Computed values

CuHgO4Ra2 (P4/mmm, tetragonal) by r2SCAN+U → calculated density 8.40 g/cm³, formation energy E_f calculated with spin–orbit coupling (SOC) -1.798 eV per atom
Al3RuY (Pm-3m, cubic) by r²SCAN → atomic volume 17.6 Å³/atom
vanadium dioxide (C2/m, monoclinic) by r²SCAN → aggregate compressional wave velocity VP 7.471 km s⁻¹, speed of sound (shear waves, polycrystal) 3.957 km s⁻¹, Debye characteristic temperature from elastic data 606.3 K [experiment: VO2 (P21/c): Debye temperature 700 K (calorimetric, from heat capacity at 50-100 K, vacuum adiabatic calorimetry)]
B2CoMnSc (I-4m2, tetragonal) by r²SCAN → first-neighbor distance r(B–B) 1.83 Å, minimum Co–B interatomic distance 2.17 Å, minimum Mn–B interatomic distance 2.17 Å, minimum Sc–B interatomic distance 2.58 Å
CrCsO2P2Se5 (P1, triclinic) by HSE06 → theoretical energy band gap 1.90 eV
Mo0.75Nb0.25Pt (Pmma, orthorhombic), random solid solution by r²SCAN → atomic volume 15.4 Å³/atom
alpha-ferrous orthosilicate, at T = 600 K by r2SCAN+U → lattice contribution to the thermal conductivity parallel to a 1.4 W m-1 K-1, b-axis lattice thermal conductivity 3.0 W m-1 K-1, LTC along the c-axis 2.7 W m-1 K-1
ordered PbCdS1.5Te0.5 (P4mm, tetragonal) by SCAN → theoretical energy band gap 0.17 eV